First-principles data

BaS3 [No. 113] | HSE06 | unit-cell volume (Z = 2) 201.1 Å³
RuNiSi2 [No. 4] | r²SCAN | unit cell volume (Z = 2) 96.00 Å³